## KSbB2O6 (Cc)
r2SCAN meta-GGA results
remark: signs depend on the cell's orientation
piezoelectric stress coefficient e11: -0.05 C m⁻²
piezoelectric stress coefficient e12: -0.07 C m⁻²
piezoelectric stress coefficient e13: -0.08 C m⁻²
piezoelectric stress coefficient e15: -0.07 C m⁻²
piezoelectric stress coefficient e24: -0.14 C m⁻²
piezoelectric stress coefficient e26: -0.11 C m⁻²

## Sr2AlO3F (P4/nmm)
r2SCAN meta-GGA results
hull distance: 17 meV/atom
cohesive energy: 5.80 eV atom⁻¹
volumetric mass density: 4.88 g/cm^3

## SrPt3Ge (P4/nmm)
r2SCAN meta-GGA results
mean Sr Bader volume: 16.7 Å³
mean Pt Bader volume: 21.8 Å³
mean Ge Bader volume: 14.5 Å³

## Cs2PuI6 (Fm-3m)
r2SCAN+U results
hull distance: 11 meV/atom
volumetric mass density: 4.86 g/cm^3

## Y2MgAg2 (P4/mbm)
r2SCAN meta-GGA results
product of resistivity and electron mean free path along the least favourable axis: 14.8 ×10⁻¹⁶ Ω m²

## TaMoIr2Co4 (Amm2), neutral Ir vacancy defect, 32-atom supercell, referenced to the pure elements
DFT-LDA results
remark: doubtful: it includes the strain energy of another functional's geometry
defect formation energy: 3.79 eV

## F-43m AlAs(110) on P41212 SiO2(100)
r2SCAN+rVV10 results
minimum atom–atom distance between film and substrate: 1.73 Å

## sapphire (Al2O3), complex of La replacing Al and Mg replacing Al
PBE0 results
E_bind (isolated defects minus complex) for (La_Al-Mg_Al)[2+] from La_Al[2+] + Mg_Al[0]: 0.63 eV
E_bind (isolated defects minus complex) for (La_Al-Mg_Al)[0] from La_Al[+] + Mg_Al[-]: 0.78 eV
E_bind (isolated defects minus complex) for (La_Al-Mg_Al)[-] from La_Al[0] + Mg_Al[-]: 0.07 eV

## Mg3Si6P8 (P4_332), S replacing P, 24e (0.11, 0.14, 0.38)
r2SCAN with HSE06 band edges results
E_ZPL (hole capture, initial charge -1): 1.79 eV
lattice relaxation energy for hole capture by the -1 charge state: 0.66 eV
average phonon energy ⟨ħω⟩ for hole trapping at a defect of charge -1: 26 meV
lower bound on the Huang–Rhys factor S for hole capture in charge state -1: 25.7
classical hole capture barrier (q = -1): 0.48 eV
PL peak position for radiative hole capture by the -1 charge state: 1.13 eV

## LiInF4 (Pbcn)
r2SCAN meta-GGA results
high-frequency dielectric constant ε_∞: 2.28
ionic part of the relative permittivity: 5.59
refraction index: 1.51
birefringence magnitude: 0.006
sub-bandgap reflectance: 0.041
electronic dipole polarizability: 4.95 Å³ per formula unit

## amorphous HfO2, interstitial Cu, mean over sites
HSE06 hybrid DFT results
remark: this method failed its lab check; a learned potential made the glass
(0/-) defect level above the top of the valence band: 4.11 eV
(0/-) defect level below the bottom of the conduction band: 1.51 eV
(+/-) defect level above the top of the valence band: 4.47 eV
(+/-) defect level below the bottom of the conduction band: 1.14 eV

## Co2SiO4 (Pnma)
B3LYP results
Debye temperature: 518 K
measured: Debye temperature = 551 K (olivine, 298 K, from elastic constants, from Hill average of measured single-crystal elastic constants, resonance)